Calculated properties

r2SCAN with HSE06 band edges predicts that La on Nb's site in Ba2LaNbO6 (C2/m) (remark: further charges may be stable) has a number of unpaired spins in charge state -1 of 1 and a number of unpaired spins in charge state -2 of 0.00. r2SCAN+rVV10 with HSE06 band edges gives Mg on Bi's site in Cs3Bi2Br9 (P-3m1) (remark: further charges may be stable) a number of unpaired spins in charge state 0 of 1 and a number of unpaired spins in charge state -1 of 0.00. r2SCAN with HSE06 band edges predicts that Nb on Hf's site in CuScHfSe4 (Imma) has a number of unpaired spins in charge state +1 of 0.00 and a number of unpaired spins in charge state 0 of 1. r2SCAN with HSE06 band edges predicts that the point defect Mg_i in GeMg2O4 (Imma) (remark: further charges may be stable) has a number of unpaired spins in charge state +2 of 0.00 and a number of unpaired spins in charge state +1 of 1.